## Ga₂SiS₅ [I4̄2d]
r2SCAN+rVV10 results
unit cell volume: 1352 Å³
number of formula units Z: 8

## NaPaF₆ (sodium protactinium fluoride) [P4₂/m]
r2SCAN results
unit cell volume (16 atoms): 317.1 Å³